Computed values

CsRh4Zn2Ge2 [P4/mmm] was studied in r²SCAN, where its cell volume equals 178.7 Å³, its number of atoms in the cell equals 9 and its volume per atom equals 19.86 Å³.

Ru2Br3Cl12 [No. 2] was studied in r²SCAN+rVV10, where its unit cell volume (17 atoms) equals 474.8 Å³.

BiCu(CO3)2 [No. 4] was studied in r²SCAN+rVV10, where its volume of the unit cell equals 246.2 Å³ and its number of formula units Z equals 2.

Co3Pd8 [No. 12] was studied in GGA-PBEsol, where its cell volume V equals 300.2 Å³, its number of formula units Z equals 2 and its volume per atom equals 13.64 Å³.

Within r²SCAN, MgZn2-type Cu2Cd is found to have a volume of the conventional unit cell (Z = 4) of 171.2 Å³.

Ba2PdLi3Ga4 [No. 115] was studied in HSE12s, where its unit cell volume (10 atoms) equals 236.6 Å³ and its volume per atom equals 23.66 Å³.

Within PET-OMat-S (machine-learned potential), SnSi2O6 [No. 15] is found to have a cell volume of 453.9 Å³ and a number of atoms in the cell of 36.

Within r²SCAN, Ti3SiN2 [No. 164] is found to have a cell volume (6 atoms) of 68.94 Å³.